How well do first-principles methods describe Ni2Si (Pnma)?

Heat capacity at 300 K
- calculated, r²SCAN: 68.4 J/(K mol Ni2Si)
- experiment: 72.57 J/(mol K) (heat capacity, 298.15 K)
- experiment: 16.8 cal/(mol K) (heat capacity, 293 K)

Resistivity at 300 K
- calculated, r²SCAN: 18 μΩ cm
- experiment: 25 μΩ cm (orthorhombic, approximate)

Band gap
- calculated, HSE06: 0.00 eV
- calculated, r2SCAN+rVV10: 0.00 eV
- calculated, PBE: 0.00 eV
- calculated, mBEEF: 0.00 eV
- calculated, BLYP: 0.00 eV
- calculated, PBEsol: 0.00 eV
- calculated, PW91: 0.00 eV
- calculated, r²SCAN: 0.00 eV
- calculated, revPBE: 0.00 eV
- calculated, LDA: 0.00 eV
- calculated, WC: 0.00 eV
- calculated, SCAN+rVV10: 0.00 eV
- experiment: 0 eV (metallic, no gap)

Thermal expansion at 300 K
- calculated, r²SCAN: 10.9 10⁻⁶/K
- experiment: 16.5 10⁻⁶/K (298 K)
- experiment: 19 10⁻⁶/K

Lattice thermal conductivity at 300 K
- calculated, r²SCAN: 4.6 W/(m K)
- experiment: 25 W/(m K) (thermal conductivity, 298 K)

Bulk modulus
- calculated, BEEF-vdW: 185 GPa
- calculated, PBEsol: 219 GPa
- calculated, r²SCAN: 215 GPa
- calculated, vdW-DF-cx: 210 GPa
- calculated, PBE0, Reuss's bound, as under hydrostatic pressure: 196 GPa
- calculated, revPBE+D3: 224 GPa
- calculated, r2SCAN+D3: 226 GPa
- calculated, LDA: 235 GPa
- calculated, PBE: 192 GPa
- calculated, optB88-vdW: 182 GPa
- calculated, revTPSS: 231 GPa
- calculated, HSE06: 199 GPa
- calculated, r2SCANh: 207 GPa
- calculated, HSE06+D3, Reuss's bound, as under hydrostatic pressure: 223 GPa
- experiment: 147 GPa (Pbnm, third-order Birch-Murnaghan fit to 75 GPa, X-ray diffraction)

Formation energy
- calculated, PET-OMATPES (a learned potential that was trained on r2SCAN), at its own relaxed structure and not DFT's: -0.515 eV/atom
- calculated, r2SCAN+D4: -0.559 eV/atom
- calculated, PBE0: -0.577 eV/atom
- calculated, the RPA on formation and cohesion (on r2SCAN's orbitals): -0.439 eV/atom
- calculated, SevenNet-l3i5 (machine-learned potential): -0.566 eV/atom
- calculated, r2SCANh: -0.554 eV/atom
- calculated, BEEF-vdW, with its ensemble's spread: -0.516 eV/atom
- calculated, PBE: -0.547 eV/atom
- calculated, PBEsol: -0.63 eV/atom
- calculated, RPA, on the r2SCAN structure: -0.44 eV/atom
- calculated, vdW-DF-cx: -0.581 eV/atom
- calculated, PBE+D3: -0.63 eV/atom
- calculated, PET-OMat (a learned potential that was trained on PBE), at its own relaxed structure and not DFT's: -0.549 eV/atom
- calculated, HSE06: -0.567 eV/atom
- experiment: -33.6 kcal/mol, or -0.486 eV/atom (formation enthalpy, δ, orthorhombic)
- experiment: -34.1 kcal/mol, or -0.493 eV/atom (formation enthalpy, orthorhombic, 298 K)
- experiment: -132 kJ/mol, or -0.455 eV/atom (formation enthalpy, anti-PbCl2 type, low-temperature form, 298 K)
- experiment: -144 kJ/mol, or -0.497 eV/atom (formation enthalpy, 298 K)

Density
- calculated, r²SCAN: 7.56 g/cm³
- calculated, LDA: 7.8 g/cm³
- calculated, PBE: 7.29 g/cm³
- calculated, PBEsol: 7.585 g/cm³
- experiment: 7.4 g/cm³ (300 K)
- experiment: 7.2 g/cm³ (290 K)
- experiment: 7.405 g/cm³ (X-ray)

Plasma energy
- calculated, r2SCAN, from the Fermi surface: 4.38 eV
- calculated, r²SCAN: 4.4 eV
- calculated, r2SCAN, from the optical spectrum: 4.42 eV
- experiment: 2.4 eV (optical)

Young's modulus
- calculated, optB88-vdW: 145 GPa
- calculated, OFR2: 186 GPa
- calculated, r²SCAN: 194 GPa
- calculated, LDA: 199 GPa
- calculated, PBEsol: 191 GPa
- calculated, PBE: 167 GPa
- calculated, HSE06: 181 GPa
- calculated, r2SCANh: 183 GPa
- calculated, vdW-DF-cx: 181 GPa
- calculated, rev-vdW-DF2: 166 GPa
- calculated, r2SCAN0: 230 GPa
- calculated, revTPSS: 207 GPa
- calculated, r2SCAN+D4: 203 GPa
- calculated, PBE0: 214 GPa
- experiment: 160.88 GPa